With DFT (PBEsol), we obtain for MgZr2N3 (C2/m) a unit cell volume of 274.1 Å³ and a number of atoms in the cell of 24.